Computed values

We ran PBEsol on ZrTa3 (space group Fm-3m) (constrained to the TiTa3 lattice) and found that its bulk modulus is 220 GPa.
When Zr4TaAl3 (space group I4/mcm) is calculated with r2SCAN, the bulk modulus is 117 GPa.